First-principles data

With r2SCAN shifted to the HSE06 gap, we obtain for potassium metatitanate (K2TiO3) (Cmcm, orthorhombic) a direct optical absorption onset E_onset at 1 μm⁻¹ of 5.23 eV, a calculated offset of the absorption onset above the band gap of 0.03 eV, a direct optical absorption onset E_onset at 10 μm⁻¹ of 5.46 eV, an α at 589 nm (direct transitions only) of 0.00 per μm and a η_max of an ideal 0.5 μm thick solar cell (direct transitions only) of 0.0 %.
Calculations on Ca2Cu(Te2O4F2)(TeO3)2 (P-1, triclinic) with r2SCAN shifted to the HSE06 gap yield a direct optical absorption onset E_onset at 1 μm⁻¹ of 4.08 eV, a calculated offset of the absorption onset above the band gap of 0.03 eV, a direct optical absorption onset E_onset at 10 μm⁻¹ of 5.50 eV, an α at 589 nm (direct transitions only) of 0.00 per μm and a η_max of an ideal 0.5 μm thick solar cell (direct transitions only) of 0.0 %.
With r2SCAN+rVV10 shifted to the HSE06 gap, we obtain for C7H3NO6U (P21/c, monoclinic) a direct optical absorption onset E_onset at 1 μm⁻¹ of 4.30 eV, a calculated offset of the absorption onset above the band gap of 0.11 eV, a direct optical absorption onset E_onset at 10 μm⁻¹ of 4.61 eV, an α at 589 nm (direct transitions only) of 0.00 per μm and a η_max of an ideal 0.5 μm thick solar cell (direct transitions only) of 0.0 %.
With r2SCAN+U+rVV10 shifted to the HSE06 gap, we obtain for CoH2Br2 (C2/m, monoclinic) a direct optical absorption onset E_onset at 1 μm⁻¹ of 4.00 eV, a calculated offset of the absorption onset above the band gap of 0.47 eV, an α at 589 nm (direct transitions only) of 0.00 per μm and a η_max of an ideal 0.5 μm thick solar cell (direct transitions only) of 0.0 %.
With r2SCAN shifted to the HSE06 gap, we obtain for Pr2O2(CN2) (P-3m1, trigonal) (remark: 4f levels left out) a direct optical absorption onset E_onset at 1 μm⁻¹ of 5.31 eV, a calculated offset of the absorption onset above the band gap of 0.39 eV, a direct optical absorption onset E_onset at 10 μm⁻¹ of 5.70 eV, an α at 589 nm (direct transitions only) of 0.00 per μm and a η_max of an ideal 0.5 μm thick solar cell (direct transitions only) of 0.0 %.
With r2SCAN shifted to the HSE06 gap, we obtain for PN2H (P2/c) a direct optical absorption onset E_onset at 1 μm⁻¹ of 6.45 eV, a calculated offset of the absorption onset above the band gap of 0.03 eV, a direct optical absorption onset E_onset at 10 μm⁻¹ of 6.87 eV, an α at 589 nm (direct transitions only) of 0.00 per μm and a η_max of an ideal 0.5 μm thick solar cell (direct transitions only) of 0.0 %.
With r2SCAN+U shifted to the HSE06 gap, we obtain for K3CeNb2O8 (P-3m1, trigonal) a direct optical absorption onset E_onset at 1 μm⁻¹ of 6.16 eV, a calculated offset of the absorption onset above the band gap of 2.84 eV, a direct optical absorption onset E_onset at 10 μm⁻¹ of 6.85 eV, an α at 589 nm (direct transitions only) of 0.00 per μm and a η_max of an ideal 0.5 μm thick solar cell (direct transitions only) of 0.4 %.
Calculations on TlNbOCl4 (Pbca, orthorhombic) with r2SCAN+rVV10 shifted to the HSE06 gap yield a direct optical absorption onset E_onset at 1 μm⁻¹ of 2.96 eV, a calculated offset of the absorption onset above the band gap of 0.01 eV, a direct optical absorption onset E_onset at 10 μm⁻¹ of 3.14 eV, an α at 589 nm (direct transitions only) of 0.00 per μm and a η_max of an ideal 0.5 μm thick solar cell (direct transitions only) of 5.1 %.
Calculations on PuSnCl5 (P21/m, monoclinic) with r2SCAN+rVV10 shifted to the HSE06 gap yield a direct optical absorption onset E_onset at 1 μm⁻¹ of 3.22 eV, a calculated offset of the absorption onset above the band gap of 0.01 eV, a direct optical absorption onset E_onset at 10 μm⁻¹ of 5.83 eV, an α at 589 nm (direct transitions only) of 0.00 per μm and a η_max of an ideal 0.5 μm thick solar cell (direct transitions only) of 2.4 %.
Calculations on Li3Y2BiSe6 (C2/m, monoclinic) with r2SCAN shifted to the HSE06 gap yield a direct optical absorption onset E_onset at 1 μm⁻¹ of 3.38 eV, a calculated offset of the absorption onset above the band gap of 0.48 eV, a direct optical absorption onset E_onset at 10 μm⁻¹ of 3.48 eV, an α at 589 nm (direct transitions only) of 0.00 per μm and a η_max of an ideal 0.5 μm thick solar cell (direct transitions only) of 1.6 %.
With r2SCAN+rVV10 shifted to the HSE06 gap, we obtain for C3H5BrN2O (P21/c, monoclinic) a direct optical absorption onset E_onset at 1 μm⁻¹ of 5.35 eV, a calculated offset of the absorption onset above the band gap of 0.22 eV, a direct optical absorption onset E_onset at 10 μm⁻¹ of 5.65 eV, an α at 589 nm (direct transitions only) of 0.00 per μm and a η_max of an ideal 0.5 μm thick solar cell (direct transitions only) of 0.0 %.
With r2SCAN shifted to the HSE06 gap, we obtain for CaSnF6 (R-3) a direct optical absorption onset E_onset at 1 μm⁻¹ of 8.56 eV, a calculated offset of the absorption onset above the band gap of 0.41 eV, a direct optical absorption onset E_onset at 10 μm⁻¹ of 8.81 eV, an α at 589 nm (direct transitions only) of 0.00 per μm and a η_max of an ideal 0.5 μm thick solar cell (direct transitions only) of 0.0 %.
Calculations on Rb2TlYCl6 (P21/c) with r2SCAN shifted to the HSE06 gap+SOC yield a direct optical absorption onset E_onset at 1 μm⁻¹ of 4.94 eV, a calculated offset of the absorption onset above the band gap of 0.04 eV, a direct optical absorption onset E_onset at 10 μm⁻¹ of 5.10 eV, an α at 589 nm (direct transitions only) of 0.00 per μm and a η_max of an ideal 0.5 μm thick solar cell (direct transitions only) of 0.0 %.
With r2SCAN+U shifted to the HSE06 gap, we obtain for CuCo(SO4)2 (P21/c, monoclinic) a direct optical absorption onset E_onset at 1 μm⁻¹ of 3.28 eV, a calculated offset of the absorption onset above the band gap of 0.06 eV, a direct optical absorption onset E_onset at 10 μm⁻¹ of 3.56 eV, an α at 589 nm (direct transitions only) of 0.00 per μm and a η_max of an ideal 0.5 μm thick solar cell (direct transitions only) of 2.4 %.
Calculations on Nd3AgSiS7 (P63) with r2SCAN shifted to the HSE06 gap (remark: 4f levels left out) yield a direct optical absorption onset E_onset at 1 μm⁻¹ of 3.10 eV, a calculated offset of the absorption onset above the band gap of 0.49 eV, a direct optical absorption onset E_onset at 10 μm⁻¹ of 3.71 eV, an α at 589 nm (direct transitions only) of 0.00 per μm and a η_max of an ideal 0.5 μm thick solar cell (direct transitions only) of 3.8 %.
With r2SCAN+U shifted to the HSE06 gap, we obtain for BiCoSeO6 (P-31c, trigonal) a direct optical absorption onset E_onset at 1 μm⁻¹ of 3.24 eV, a calculated offset of the absorption onset above the band gap of 0.19 eV, a direct optical absorption onset E_onset at 10 μm⁻¹ of 3.86 eV, an α at 589 nm (direct transitions only) of 0.00 per μm and a η_max of an ideal 0.5 μm thick solar cell (direct transitions only) of 2.4 %.